First-principles data

Compound, Symmetry, Method, Result
RuP2O7, P-1, r²SCAN, unit cell volume (20 atoms) 251.6 Å³; volume per atom 12.58 Å³
VCo5, Cmmm, r²SCAN, unit cell volume 132.5 Å³; number of formula units Z 2
Heusler Co2TiAl, Fm-3m, BEEF-vdW, unit cell volume (Z = 4) 199.8 Å³
LuTaN2O, Pmc21, HSE, unit cell volume (Z = 2) 123.8 Å³
AgCuScF6, C2/c, r2SCAN+U, unit cell volume (36 atoms) 516.2 Å³; volume per atom 14.34 Å³
ZrBi, P4/nmm, SG4, unit cell volume (4 atoms) 97.99 Å³; volume per atom 24.50 Å³
RuPt2AgIr4, R-3m, MACE-MPA-0 (machine-learned potential), unit cell volume (hexagonal axes) 384.0 Å³; number of formula units Z 3
CoZn8, P-62m, PET-OMat-S (machine-learned potential), unit cell volume (9 atoms) 129.7 Å³